- BaNi2Ga9 in P6/mmm: r²SCAN Im ε_inter at ħω = 3 eV 15, Im ε_inter at ħω = 5 eV 6.8
- Hg5O4Br2 in Ibam, Zn substituting for Hg (site 1 of 3), 1 in 20: r²SCAN lattice constant a 6.204 Å, length of lattice vector b 11.96 Å, cell length c 11.71 Å, average distance from the impurity site to the 4 nearest atoms 2.006 Å, relative change in mean atomic volume -1.213 %
- Y3CuAl3 in C2/m: r²SCAN orbital-resolved DOS at EF for Y 4d (eV⁻¹ per Y atom) 0.90, orbital-resolved DOS at EF for Cu 3d (eV⁻¹ per Cu atom) 0.12, orbital-resolved DOS at EF for Al 3p (eV⁻¹ per Al atom) 0.42
- KLaTe2 in R-3m: r²SCAN+rVV10 shifted to the HSE06 gap computed excess of the optical onset over the energy gap 0.61 eV, direct absorption onset at α = 10 μm⁻¹ 2.91 eV, direct optical absorption coefficient α at λ = 589 nm 0.00 per μm, η_max of an ideal 0.5 μm thick solar cell (direct transitions only) 5.2 %
- La5Co2In in Immm: r²SCAN Im ε_inter at ħω = 0.5 eV 89, Im ε_inter at ħω = 0.75 eV 59, Im ε_inter at ħω = 1 eV 41, Im ε_inter at ħω = 1.25 eV 30, Im ε_inter at ħω = 1.5 eV 26, Im ε_inter at ħω = 2 eV 21
- MnPd5Si in P4/mmm: MACE-MPA-0 (machine-learned potential) isotropic shear modulus μ (Hill approximation) 62.19 GPa, Young's modulus (Voigt–Reuss–Hill average) 163.9 GPa, C11 210.3 GPa, C12 125.5 GPa, C13 112.2 GPa, C33 227.8 GPa
- CuMnSeS in R3m, #160: r²SCAN mean atoms-in-molecules (AIM) basin volume for Cu 14.1 Å^3, mean atoms-in-molecules (AIM) basin volume for Mn 13.6 Å^3, mean atoms-in-molecules (AIM) basin volume for Se 28.0 Å^3, mean atoms-in-molecules (AIM) basin volume for S 26.7 Å^3
- ZnBe3Te4 in P-43m, #215, n-type carriers: HSE06 with spin–orbit coupling thermopower at room temperature for a doping level of 1e+18 cm⁻³ -501 uV/K, thermopower at room temperature for a doping level of 1e+19 cm⁻³ -316 uV/K, thermopower at room temperature for a doping level of 1e+20 cm⁻³ -158 uV/K, thermopower at room temperature for a doping level of 1e+21 cm⁻³ -42 uV/K
- W2N in P63/mmc: PBEsol frequency of the lowest Γ-point optical mode (negative values denote imaginary frequencies) 44.19 cm-1
- Y4InGaO in Cmcm: r²SCAN ρλ product along the least favorable axis 118 ×10⁻¹⁶ Ω m²
- ScPd8In2 in C2/m, #12: r²SCAN mean Bader charge on scandium atoms 1.68 e, mean Bader charge on palladium atoms -0.40 e, mean Bader charge on indium atoms 0.74 e
- a-Bi2O3-La2O3 (molar ratio 50:50): r²SCAN+rVV10 (remark: a learned potential made the glass; this method failed its lab check; its conductivities tend to be low) thermal conductivity at 100 K from Allen-Feldman theory 0.319 W/m·K, thermal conductivity at 150 K from Allen-Feldman theory 0.412 W/m·K, thermal conductivity at 200 K from Allen-Feldman theory 0.474 W/m·K, thermal conductivity at 250 K from Allen-Feldman theory 0.516 W/m·K, thermal conductivity at 400 K from Allen-Feldman theory 0.576 W/m·K, thermal conductivity at 500 K from Allen-Feldman theory 0.593 W/m·K
- NdAgPb in P63mc: HSE06 Seebeck coefficient α at room temperature without doping -17 uV/K, Seebeck coefficient α at 600 K without doping -26 uV/K, Seebeck coefficient α at 900 K without doping -29 uV/K
- Y2Pd5Ga4 in Fmmm, #69: r²SCAN mean Bader charge on yttrium atoms 1.81 e, mean Bader charge on palladium atoms -0.86 e, mean Bader charge on gallium atoms 0.17 e
- YMnFeP2 in I-4m2, #119: r²SCAN mean atoms-in-molecules (AIM) basin volume for Y 14.5 Å^3, mean atoms-in-molecules (AIM) basin volume for Mn 11.1 Å^3, mean atoms-in-molecules (AIM) basin volume for Fe 11.7 Å^3, mean atoms-in-molecules (AIM) basin volume for P 18.5 Å^3
- Cs2NaAl3F12 in R-3m: r²SCAN shifted to the HSE06 gap direct absorption onset at α = 1 μm⁻¹ 9.66 eV, computed excess of the optical onset over the energy gap 0.21 eV, direct absorption onset at α = 10 μm⁻¹ 10.65 eV, direct optical absorption coefficient α at λ = 589 nm 0.00 per μm, η_max of an ideal 0.5 μm thick solar cell (direct transitions only) 0.0 %